Simulation summary

orthorhombic Zn₂Al₂O₅ (space group Ima2, No. 46) was studied in GGA-PBEsol, where its atomic volume equals 9.8 Å³/atom.

Within r²SCAN, Ti at the Hf position (site 2 of 2) in trigonal Hf₂Ta₃VC₆ (space group P3m1, No. 156) (1 in 8) is found to have a lattice parameter along the a axis of 3.165 Å, a c-axis lattice parameter of 15.35 Å, an average nearest-neighbor distance at the 6-coordinate dopant site of 2.219 Å and a relative variation of the volume per atom of -0.688 %.

Within HSE, N at the O position in rhombohedral HoAl₃(BO₃)₄ (space group R32, No. 155) (site 9e at 0.59 0 0.5) (remark: further charges may be stable; 4f levels left out) is found to have a (0/−1) charge transition level above the VBM of 2.78 eV and a (0/−1) charge transition level below the CBM of 4.74 eV.

orthorhombic Sr₂AuO₃ (space group Immm, No. 71) was studied in r²SCAN, where its main component Vzz of the EFG tensor at Sr equals -5.77 ×10²¹ V/m², its η of the EFG at Sr equals 0.03, its absolute value of the nuclear quadrupole coupling constant of strontium equals 42.5 MHz and its highest NQR transition frequency for Sr equals 7.09 MHz.